First-principles data

effective-mass theory with HSE06 parameters and dopant level, in ionisation statistics run on GaP with 2×10¹³ cm⁻³ Mg at +0.6% strain finished: dopant freeze-out temperature = 53.0 K